r²SCAN run on cesium rubidium aluminum fluoride CsRbAlF6 (P3m1, trigonal) finished: Bader partial charge averaged over Cs sites = 0.94 e, Bader partial charge averaged over Rb sites = 0.93 e, Bader partial charge averaged over Al sites = 2.63 e, Bader partial charge averaged over F sites = -0.75 e
r²SCAN run on calcium molybdenum nitride Ca2MoN3 (P-1, triclinic) finished: Bader partial charge averaged over Ca sites = 1.50 e, Bader partial charge averaged over Mo sites = 1.77 e, Bader partial charge averaged over N sites = -1.59 e
r²SCAN run on barium nitride BaN2 (I4/mmm, tetragonal) finished: Bader partial charge averaged over Ba sites = 1.45 e, Bader partial charge averaged over N sites = -0.73 e
r²SCAN run on Y-Ag compound Y3Ag8 (C2/m, monoclinic) finished: Bader partial charge averaged over Y sites = 1.69 e, Bader partial charge averaged over Ag sites = -0.63 e